{"compound": "tetragonal AgZnPO4", "space_group": "I-4, No. 82", "method": "DFT-PBEsol", "D_calc [g/cm3]": 4.72}
{"compound": "K2NaCu3As2", "space_group": "R-3m", "method": "DFT (r2SCAN)", "D_calc [g/cm3]": 3.90, "decomposition energy (negative if stable) [meV atom⁻¹]": 81, "atomisation energy per atom [eV/atom]": 2.85}
{"compound": "cubic MnSnF6", "space_group": "Fm-3m, No. 225", "method": "r²SCAN+U", "D_calc [g/cm3]": 3.54, "experimental value": "MnSnF6 (LiSbF6 type, R-3): density 3.99 g/cm³ (from X-ray cell)"}
{"compound": "Ca2Rh6Pt3B6", "space_group": "P6/mmm", "method": "DFT (r2SCAN)", "D_calc [g/cm3]": 9.48, "decomposition energy (negative if stable) [meV atom⁻¹]": 72, "atomisation energy per atom [eV/atom]": 5.92, "D(E_F) [per eV per atom]": 0.33}
{"compound": "cubic CuSe", "space_group": "F-43m, No. 216", "method": "r²SCAN+rVV10", "D_calc [g/cm3]": 5.96, "atomisation energy per atom [eV/atom]": 3.58, "D(E_F) [per eV per atom]": 0.79, "experimental value": "CuSe (P63/mmc): density 5.99 g/cm³ (298 K), cohesive energy 603 kJ/mol (heats of formation)"}
{"compound": "Sr2MgMoO6", "space_group": "I4/m", "method": "DFT (r2SCAN)", "D_calc [g/cm3]": 5.29, "decomposition energy (negative if stable) [meV atom⁻¹]": -36, "atomisation energy per atom [eV/atom]": 5.70}
{"compound": "cubic KSrSb2O6", "space_group": "Fm-3m, No. 225", "method": "DFT (r2SCAN)", "D_calc [g/cm3]": 5.73, "decomposition energy (negative if stable) [meV atom⁻¹]": 101, "atomisation energy per atom [eV/atom]": 4.44, "D(E_F) [per eV per atom]": 0.07}
{"compound": "rhombohedral ZrAl8C7", "space_group": "R-3m, No. 166", "method": "DFT (r2SCAN)", "D_calc [g/cm3]": 3.48, "decomposition energy (negative if stable) [meV atom⁻¹]": 11, "atomisation energy per atom [eV/atom]": 5.80, "D(E_F) [per eV per atom]": 0.06}